First-principles data

## Hf<sub>2</sub>S (space group No. 164)
phonons alone in PBEsol, at 300 K results
electron MFP at 300 K: 11.8 nm

## LiNiGe2O6 (space group C222)
PBE+U results
largest on-site spin moment: 2.140 Bohr magnetons